Simulation summary

r2SCAN + spin-orbit coupling predicts that K4HBrCl2 [P2/m, monoclinic] has a valence-band spin-splitting energy of 0.00 meV, an α (VB spin splitting) of 0.00 eV Å, a conduction band spin-splitting energy of 0.00 meV and a SOC-induced spin-splitting parameter α (conduction band) of 0.00 eV Å. r2SCAN + spin-orbit coupling gives Cs2SrBrCl3 [Immm] a valence-band spin-splitting energy of 0.00 meV, an α (VB spin splitting) of 0.00 eV Å, a conduction band spin-splitting energy of 0.00 meV and a SOC-induced spin-splitting parameter α (conduction band) of 0.00 eV Å. r2SCAN + spin-orbit coupling predicts that Cs2GeCl5F [I4mm] has a valence-band spin-splitting energy of 0.00 meV and a conduction band spin-splitting energy of 0.00 meV. r2SCAN + spin-orbit coupling predicts that Sr3VN3 [Cmcm, orthorhombic] has a valence-band spin-splitting energy of 0.00 meV, an α (VB spin splitting) of 0.00 eV Å, a conduction band spin-splitting energy of 0.00 meV and a SOC-induced spin-splitting parameter α (conduction band) of 0.00 eV Å. r2SCAN + spin-orbit coupling predicts that CsRb2AgF4 [Cmcm, orthorhombic] has a valence-band spin-splitting energy of 0.00 meV, an α (VB spin splitting) of 0.00 eV Å, a conduction band spin-splitting energy of 0.00 meV and a SOC-induced spin-splitting parameter α (conduction band) of 0.00 eV Å. r2SCAN + spin-orbit coupling predicts that Rb2KGa3F12 [R-3m] has a valence-band spin-splitting energy of 0.00 meV, an α (VB spin splitting) of 0.00 eV Å, a conduction band spin-splitting energy of 0.00 meV and a SOC-induced spin-splitting parameter α (conduction band) of 0.00 eV Å. r2SCAN + spin-orbit coupling gives NaAuS3 [C2/c, monoclinic] a valence-band spin-splitting energy of 0.00 meV, an α (VB spin splitting) of 0.00 eV Å, a conduction band spin-splitting energy of 0.00 meV and a SOC-induced spin-splitting parameter α (conduction band) of 0.00 eV Å. r2SCAN + spin-orbit coupling gives NaIrCl4 [C2/m, monoclinic] a valence-band spin-splitting energy of 0.00 meV, an α (VB spin splitting) of 0.00 eV Å, a conduction band spin-splitting energy of 0.00 meV and a SOC-induced spin-splitting parameter α (conduction band) of 0.00 eV Å. r2SCAN + spin-orbit coupling predicts that CaZnPF [P4/nmm, tetragonal] has a valence-band spin-splitting energy of 0.00 meV, an α (VB spin splitting) of 0.00 eV Å, a conduction band spin-splitting energy of 0.00 meV and a SOC-induced spin-splitting parameter α (conduction band) of 0.00 eV Å. r2SCAN + spin-orbit coupling predicts that Na2BiGaBr6 [R3] has a valence-band spin-splitting energy of 12 meV, an α (VB spin splitting) of 0.30 eV Å, a conduction band spin-splitting energy of 99 meV and a SOC-induced spin-splitting parameter α (conduction band) of 0.75 eV Å. r2SCAN + spin-orbit coupling gives Rb2KTl3F6 [C2/m, monoclinic] a valence-band spin-splitting energy of 0.00 meV, an α (VB spin splitting) of 0.00 eV Å, a conduction band spin-splitting energy of 0.00 meV and a SOC-induced spin-splitting parameter α (conduction band) of 0.00 eV Å. r2SCAN + spin-orbit coupling gives K2TlAlF6 [R-3, rhombohedral] a valence-band spin-splitting energy of 0.00 meV, an α (VB spin splitting) of 0.00 eV Å, a conduction band spin-splitting energy of 0.00 meV and a SOC-induced spin-splitting parameter α (conduction band) of 0.00 eV Å. r2SCAN + spin-orbit coupling predicts that BiAs3Se6 [P2_1/m, monoclinic] has a valence-band spin-splitting energy of 0.00 meV, an α (VB spin splitting) of 0.00 eV Å, a conduction band spin-splitting energy of 0.00 meV and a SOC-induced spin-splitting parameter α (conduction band) of 0.00 eV Å. r2SCAN + spin-orbit coupling gives RbMgHF2 [P4/mmm, tetragonal] a valence-band spin-splitting energy of 0.00 meV, an α (VB spin splitting) of 0.00 eV Å, a conduction band spin-splitting energy of 0.00 meV and a SOC-induced spin-splitting parameter α (conduction band) of 0.00 eV Å. r2SCAN + spin-orbit coupling predicts that C20H11ClN2O2 [P-1, triclinic] has a valence-band spin-splitting energy of 0.00 meV, an α (VB spin splitting) of 0.00 eV Å, a conduction band spin-splitting energy of 0.00 meV and a SOC-induced spin-splitting parameter α (conduction band) of 0.00 eV Å. r2SCAN + spin-orbit coupling predicts that aluminum metaphosphate [P-3c1, trigonal] has a valence-band spin-splitting energy of 0.00 meV, an α (VB spin splitting) of 0.00 eV Å, a conduction band spin-splitting energy of 0.00 meV and a SOC-induced spin-splitting parameter α (conduction band) of 0.00 eV Å.